DFT results

IrRh2MgC (P4/mmm) / DFT (r2SCAN) / shortest Ir–C distance: 2.00 Å / shortest Rh–C distance: 2.03 Å / shortest Mg–Rh distance: 2.85 Å
Al3AgMg (P-1) / DFT (r2SCAN) / spectral extent of optical hyperbolicity: 0.00 eV / mean interband ε″ (800–2500 nm): 78
Cr3NiAg2Se8 (R-3m) / r2SCAN with spin–orbit coupling / orbital moment of Ag for c-axis magnetisation: 0.005 Bohr magnetons / orbital moment μ_L of Ag for spins parallel to the a axis: 0.005 Bohr magnetons
VCaLiF6 (P312) / hybrid DFT (HSE06) / calculated E_g^dir: 3.73 eV